{"compound": "Na₂ZnSiO₄", "space_group": "Pc, #7", "method": "r2SCAN meta-GGA", "density [g/cm3]": 3.39, "decomposition energy (negative if stable) [meV atom⁻¹]": -19, "cohesive energy of the solid [eV/atom]": 4.80, "experiment": "density 3.4 g/cm³ (single crystal)"}